Nb4CuSn [I422] by DFT (r2SCAN) => volume of the conventional unit cell (Z = 2) 214.6 Å³
rock-salt BaO [Fm-3m] by DFT (r2SCAN) => volume of the conventional unit cell (Z = 4) 170.3 Å³
Cs₃Mo₂O₈ [#15] by r2SCAN+U => volume of the conventional unit cell (52 atoms) 1114 Å³
BaSr3Sn4O12 [P-42m] by DFT (PBE) => volume of the conventional unit cell (20 atoms) 278.8 Å³, volume per atom 13.94 Å³
zinc-blende GaAs by DFT (PBEsol) => volume of the conventional unit cell 181.5 Å³, number of atoms in the cell 8
Ca₇SBr₁₂ [#148] by r2SCAN+rVV10 => volume of the conventional unit cell (hexagonal axes, 60 atoms) 1913 Å³, volume per atom 31.88 Å³
skutterudite PrFe₄As₁₂ by DFT (r2SCAN) => volume of the conventional unit cell (34 atoms) 571.9 Å³
TaNb₃Pd₄ [#139] by DFT (PBEsol) => volume of the conventional unit cell (16 atoms) 252.1 Å³
beta-tin Ge [I41/amd] by DFT (r2SCAN) => volume of the conventional unit cell (4 atoms) 74.30 Å³, volume per atom 18.57 Å³
RbMg2AsSe [I-4m2] by DFT (r2SCAN) => volume of the conventional unit cell (Z = 2) 320.2 Å³
AlBP₂ [#26] by DFT (PBEsol) => volume of the conventional unit cell (Z = 2) 125.3 Å³, volume per atom 15.66 Å³
ZnCd₄S₄Se [#1] by DFT (r2SCAN) => volume of the conventional unit cell 247.8 Å³, number of formula units Z 1
Ta₃N [#15] by DFT (r2SCAN) => volume of the conventional unit cell (16 atoms) 236.2 Å³
Mg [Im-3m] by EAM (force field) => volume of the conventional unit cell 46.45 Å³, number of atoms in the cell 2
Li₂BaMg₂Ge₂ [#166] by r2SCAN+rVV10 => volume of the conventional unit cell (hexagonal axes) 474.2 Å³, number of formula units Z 3, volume per atom 22.58 Å³
LiMoO2(PO4) [Pbcn] by DFT (r2SCAN) => volume of the conventional unit cell (Z = 8) 959.8 Å³
FeSe [#194] by DFT (PBEsol) => volume of the conventional unit cell 58.63 Å³, number of atoms in the cell 4, volume per atom 14.66 Å³
RuIr [P-3m1] by DFT (r2SCAN) => volume of the conventional unit cell 55.46 Å³, number of atoms in the cell 4
LaOsP [#129] by r2SCAN+rVV10 => volume of the conventional unit cell (Z = 2) 129.4 Å³
InB3N3P [Imm2] by r2SCAN+D3(BJ) => volume of the conventional unit cell 220.2 Å³, number of atoms in the cell 16
ReO3-type ScF₃ by PET-OMat-S (machine-learned potential) => volume of the conventional unit cell 67.35 Å³, number of atoms in the cell 4
Fe₂AlO₄ [#15] by r2SCAN+U => volume of the conventional unit cell (28 atoms) 288.1 Å³, volume per atom 10.29 Å³
Hf₂Mg₂C [#166] by hybrid DFT (HSE06) => volume of the conventional unit cell (hexagonal axes) 297.9 Å³, number of formula units Z 3
ZnPd₂In [#225] by PET-OMat-S (machine-learned potential) => volume of the conventional unit cell 261.0 Å³, number of formula units Z 4
NaClF [I4/mmm] by SevenNet-0 (machine-learned potential) => volume of the conventional unit cell (Z = 4) 223.2 Å³, volume per atom 18.60 Å³
NbI3 [P63/mcm] by r2SCAN+D4 => volume of the conventional unit cell 301.0 Å³, number of atoms in the cell 8, volume per atom 37.62 Å³
Ta₄AlGe [#97] by DFT (PBEsol) => volume of the conventional unit cell (Z = 2) 199.2 Å³
Au2Ag3 [Immm] by DFT (PBEsol) => volume of the conventional unit cell (10 atoms) 167.3 Å³, volume per atom 16.73 Å³
HfSi2N4 [P21/m] by DFT (PBEsol) => volume of the conventional unit cell 172.7 Å³, number of formula units Z 2
AgAuCuSn [P21/m] by DFT (r2SCAN) => volume of the conventional unit cell (8 atoms) 141.3 Å³
Zr₅In₂C₃H₂ [#156] by DFT (PBEsol) => volume of the conventional unit cell (12 atoms) 175.8 Å³
Ta3W5 [Im-3m] by DFT (PBEsol) => volume of the conventional unit cell (16 atoms) 260.7 Å³, volume per atom 16.30 Å³